At the PET-MAD-S 1.6 (machine-learned potential) level, PbSe2Sn (P4/nmm, No. 129) shows a unit-cell volume of 229.9 Å³ and a number of atoms in the cell of 8.
At the DFT-PBEsol level, FSmTe (P4/nmm, No. 129) shows a unit-cell volume (6 atoms) of 127.7 Å³ and a volume per atom of 21.28 Å³.
At the DFT-PBEsol level, Cs2AgAuTe2 (P-6m2) shows a unit-cell volume (Z = 1) of 214.3 Å³.
According to DFT (r2SCAN), Ag5Ga2Sn2 (P-1, No. 2) has a unit-cell volume of 177.9 Å³ and a number of atoms in the cell of 9.